{"formula": "SrTiCu", "sg": "P4mm", "xc": "r²SCAN", "mass per unit volume [g cm⁻³]": 4.05, "energy relative to competing phases [meV/atom]": 99, "crystal binding energy relative to isolated atoms [eV per atom]": 3.45, "electronic density of states at the Fermi level N(EF) [per eV per atom]": 0.70}